{"compound": "Hf2Zr3S10", "space_group": "I4/mmm", "method": "PET-OMAD-S (machine-learned potential)", "unit cell volume [Å³]": 584.6, "number of formula units Z": 2, "volume per atom [Å³]": 19.49}
{"compound": "Ga5P4Sb", "space_group": "Cm", "method": "LDA", "unit cell volume [Å³]": 422.4, "number of formula units Z": 2, "volume per atom [Å³]": 21.12}
{"compound": "Pd3Zn", "space_group": "I4/mmm", "method": "PBEsol", "unit cell volume (8 atoms) [Å³]": 113.9, "volume per atom [Å³]": 14.23}
{"compound": "DyGeSe3", "space_group": "R-3", "method": "HSE06+D3", "unit cell volume (hexagonal axes, 30 atoms) [Å³]": 770.4}
{"compound": "HfPtPdCu", "space_group": "I-4m2", "method": "BEEF-vdW", "unit cell volume (Z = 2) [Å³]": 127.4}
{"compound": "LiNbO3-type MgTiO3", "space_group": "R3c", "method": "r²SCAN", "unit cell volume (hexagonal axes, Z = 6) [Å³]": 305.7}
{"compound": "tetrafluoromethane", "space_group": "Cmc2_1", "method": "rev-vdW-DF2", "volume of the unit cell (20 atoms) [Å³]": 256.3}
{"compound": "chalcopyrite zinc germanium nitride", "method": "PBEsol", "conventional cell volume [Å³]": 180.7, "number of atoms in the cell": 16}
{"compound": "Mg2PBr", "space_group": "R3m", "method": "SevenNet-0 (machine-learned potential)", "unit cell volume (hexagonal axes) [Å³]": 329.2, "number of formula units Z": 3}
{"compound": "LaCu2Ga2", "space_group": "P4/nmm", "method": "PBEsol", "conventional cell volume [Å³]": 178.2, "number of atoms in the cell": 10}
{"compound": "CsCd4P2As", "space_group": "P4/mmm", "method": "SevenNet-0+D3(BJ) (machine-learned potential)", "conventional cell volume (Z = 1) [Å³]": 209.8}
{"compound": "Ca4Al6WO16", "space_group": "I-43m", "method": "r²SCAN", "unit cell volume [Å³]": 820.8, "number of atoms in the cell": 54}
{"compound": "Pt2GaBi", "space_group": "P21/m", "method": "r²SCAN", "unit-cell volume (Z = 2) [Å³]": 155.8}
{"compound": "CsAgH2", "space_group": "I4/mcm", "method": "r²SCAN", "unit-cell volume [Å³]": 371.4, "number of formula units Z": 4}
{"compound": "InGaAlP2As", "space_group": "Cm", "method": "r²SCAN", "unit cell volume (24 atoms) [Å³]": 549.0, "volume per atom [Å³]": 22.87}
{"compound": "Ti2FeGa2", "space_group": "I4_1/amd", "method": "r²SCAN", "unit cell volume (20 atoms) [Å³]": 303.8}